Calculated properties

We ran r²SCAN on rhombohedral Pt₂PdRh₄ [R-3m] and found that its electric field gradient V_zz at Pd is 4.11 ×10²¹ V/m², its Pd quadrupolar asymmetry parameter η_Q is 0.00, its Pd NQCC (absolute value) is 65.6 MHz and its highest nuclear quadrupole resonance frequency of palladium is 19.7 MHz.